Calculated properties

r2SCAN+rVV10 gives KMnTe3Tm [Cmcm] a M_tot (excl. 4f) of 0.00 μB per formula unit.
r2SCAN+rVV10 gives LiTlS [P4/nmm] a theoretical lowest direct bandgap including spin-orbit interaction of 1.55 eV.
r2SCAN+rVV10 gives Bi5La8Te [I-4] a 5d-projected local density of states at the Fermi level per eV per lanthanum atom of 1.39, a 4f-projected local density of states at the Fermi level per eV per lanthanum atom of 0.11, a 6s-projected local density of states at the Fermi level per eV per bismuth atom of 0.007, a 6p-projected local density of states at the Fermi level per eV per bismuth atom of 0.13, a 5s-projected local density of states at the Fermi level per eV per tellurium atom of 0.007 and a 5p-projected local density of states at the Fermi level per eV per tellurium atom of 0.074.
r2SCAN meta-GGA gives In14SbSn [Amm2] a DOS at the Fermi level of 0.43 per eV per atom.
r2SCAN meta-GGA predicts that TaMo3 [P4/nmm] has a free-carrier plasma energy without interband screening of 6.56 eV, a smallest principal Drude plasma energy ħω_p of 6.18 eV, a lowest bulk plasmon energy of 10.92 eV, a plasmonic quality factor −ε1/ε2 at 633 nm of 0.04, a solar absorptance at zero transmittance of 35 % and a luminous transmittance of a 10 nm thick film of 15 %.
r2SCAN+rVV10 shifted to the HSE06 gap gives AcBr6In2Tl [R3] an ordinary refractive index at 589 nm of 2.21 and a refractive index nc at 589 nm of 2.26.
r2SCAN meta-GGA gives GeInPd [F-43m] (remark: metallic, and in good metals electrons carry most of the heat) a ratio of bulk modulus to shear modulus of 4.55, a longitudinal sound velocity of 3.97 km s⁻¹, a transverse speed of sound of 1.63 km s⁻¹, a mean sound velocity vm of 1.85 km s⁻¹, a θD of 203 K and a minimum lattice thermal conductivity of 0.55 W m⁻¹ K⁻¹.
DFT (PBEsol) predicts that ordered In0.5Ga0.25Al0.25Sb0.75As0.25 [P1] has a volume of 30 Å³/atom.
HSE06 hybrid DFT gives Er3Si5(0001)/Si(111), Cl interstitial at the interface (1.3·10¹⁴ at./cm²) (remark: another sort of site lies lower; a lone dopant may differ; an idealized interface; the same calculation in r2SCAN failed its lab check) an interfacial segregation energy (Si bulk reference) of -3.19 eV, a segregation energy E_seg from the Er3Si5 interior of -0.89 eV and a transfer energy from bulk Si to bulk Er3Si5 of -2.30 eV.
HSE06+SOC gives the InAlN (18.75% In)/In0.0625Al0.1875Ga0.75N heterojunction, (0001) orientation, at the in-plane lattice constant of GaN a conduction band offset of In0.0625Al0.1875Ga0.75N with respect to In0.1875Al0.8125N of -0.290 eV, a theoretical band gap of In0.1875Al0.8125N of 3.668 eV and a theoretical band gap of In0.0625Al0.1875Ga0.75N of 3.314 eV.
r2SCAN meta-GGA gives RaPd2P4 [I4/mmm] a net spin moment of 0.0 μB/atom.
r2SCAN meta-GGA predicts that AlGaNiPd [P4mm] has a DOS at the Fermi level of 0.34 per eV per atom.
r2SCAN+rVV10 gives amorphous Ti78Hf16Zr6 oxide (remark: a learned potential made the glass) a gravimetric density of 4.983 g/cm³, a tensile modulus of 137.074 GPa, an average coordination number of the cations of 5.885, a bond length averaged over all bonds of 1.985 Å and a ΔEf of -3.392 eV atom⁻¹.
SCAN gives stannite-type Cu2GeSe4Zn ((100)-plane biaxial strain: -1%) an energy relative to the unstrained structure of 1.302 meV per atom and an average in-plane stress (σxx + σyy)/2 (tensile > 0) of -0.843 GPa.
r2SCAN+SOC predicts that holes in CdZnTe2 [I-42d] has a max. power factor/τ (T = 300 K) of 5.7 ×10¹⁰ W/(m K² s), a max. power factor/τ (T = 600 K) of 16 ×10¹⁰ W/(m K² s) and a max. power factor/τ (T = 900 K) of 30 ×10¹⁰ W/(m K² s).
HSE06 hybrid DFT predicts that K4NaCd3F12 [Im-3m] has a theoretical spin-resolved band gap (one channel) of 6.24 eV.